DFT results

| compound | space group | method | remark | result |
|---|---|---|---|---|
| CuRu | R-3m | DFT (PBE) | - | unit-cell volume (hexagonal axes, 6 atoms) 78.37 Å³ |
| In2LaSr2Sb4 | C2/m | r2SCAN+rVV10 | - | unit cell volume (18 atoms) 586.8 Å³ |
| Ge4TeSeS4 | P1 | N12 | doubtful: it relaxed to a cell whose proportions differ from the given one's by over 8% | conventional cell volume 347.4 Å³; number of formula units Z 1 |
| BAlAs2 | P3m1 | r2SCAN meta-GGA | - | unit cell volume 217.9 Å³; number of formula units Z 3 |
| NiPtCu2 | R3m | EAM (force field) | - | unit-cell volume (hexagonal axes, Z = 3) 146.3 Å³ |
| Co8K14O23 | Cm | r2SCAN+U | - | cell volume (Z = 2) 1544 Å³ |
| AlTlHfAs2 | P-4m2 | DFT (PBEsol) | - | cell volume V (5 atoms) 130.2 Å³ |
| antiperovskite InLu3N | Pm-3m | DFT (PBEsol) | - | unit cell volume 98.48 Å³; number of formula units Z 1 |
| Ra2RbAtO6 | R-3 | r2SCAN meta-GGA | - | volume of the conventional unit cell (hexagonal axes) 567.6 Å³; number of atoms in the cell 30 |
| CuSi2P3 | P3m1 | DFT (PBE) | - | unit cell volume 110.0 Å³; number of formula units Z 1 |
| Ba6Pd5O15 | R32 | r2SCAN meta-GGA | - | unit cell volume (hexagonal axes, 78 atoms) 1194 Å³ |
| ZrNb10N | P4/nmm | r2SCAN meta-GGA | - | volume of the unit cell (24 atoms) 411.4 Å³; volume per atom 17.14 Å³ |
| Zr2Ir5Ga | Pbam | r2SCAN meta-GGA | - | volume of the unit cell (16 atoms) 249.3 Å³ |
| Cs2TiSn3O9 | P63/m | r2SCANh | - | unit-cell volume 531.0 Å³; number of atoms in the cell 30 |
| HgZn2Te3 | I-4m2 | PET-OMat-S (machine-learned potential) | - | conventional cell volume (12 atoms) 382.2 Å³ |
| ordered Ga0.75Al0.25P | P-4m2 | N12 | - | volume of the unit cell (8 atoms) 158.5 Å³ |
| Ta5Nb3N8 | Amm2 | r2SCAN meta-GGA | - | unit-cell volume (32 atoms) 339.8 Å³ |
| AlBi2S4Br | C2/m | r2SCAN+D4 | - | cell volume (16 atoms) 383.8 Å³; volume per atom 23.99 Å³ |
| low quartz (silica) | - | DFT (PBEsol) | - | cell volume V 116.1 Å³; number of atoms in the cell 9 |
| TiSiC2 | P3m1 | DFT (PBEsol) | - | unit cell volume 92.68 Å³; number of atoms in the cell 8 |
| Al3GaPNAs2 | Cm | r2SCAN meta-GGA | - | volume of the unit cell 296.5 Å³; number of atoms in the cell 16 |
| Pd2S3 | Pmmn | r2SCAN+rVV10 | - | cell volume V (Z = 2) 212.0 Å³ |
| Sn6Cu6Pb3Sr9Sb2Se32 | R3 | r2SCAN meta-GGA | - | conventional cell volume (hexagonal axes) 4865 Å³; number of atoms in the cell 174 |
| In4Ag2Zr3 | C2/m | r2SCAN meta-GGA | - | unit cell volume 379.6 Å³; number of formula units Z 2 |